CdO (space group Fm-3m)
functional: r2SCAN0
static k value: 15.9
experiment: static permittivity = 21.9 (300 K, infrared reflectivity)

Mg2ZrS2O2 (space group Cm)
functional: r²SCAN
static k value: 12.9

triclinic CsGaGeBrCl5 (space group P1), using the RbGaGeBrCl5 cell parameters
functional: GGA-PBEsol
static k value: 13.3

MgCdTeSe (space group R3m)
functional: r2SCAN and r2SCAN+rVV10
static k value: 8.5

La3NbO7 (space group Pnma)
functional: r²SCAN
static k value: 31.9

NdAlO3 (space group R-3c)
functional: LDA
static k value: 22.8
experiment: static permittivity = 22.5 (approximate)

PuBr3-type dysprosium chloride
functional: r2SCAN and r2SCAN+rVV10
static k value: 8.0

orthorhombic Ba2MgAs2 (space group Ibam)
functional: r2SCAN and r2SCAN+rVV10
static k value: 19.2